Compound & Symmetry & Method & Total magnetic moment [μB/formula unit] \\
\hline
Sr3CaPu2N6 & C2/m & r²SCAN & 6.0 \\